Calculated properties

According to HSEsol, LuScP2O8 (No. 119) (remark: doubtful: it includes the strain energy of another functional's geometry) has an E_mix (ref. LuPO4 and ScPO4, both I41/amd) of 11.22 meV per atom.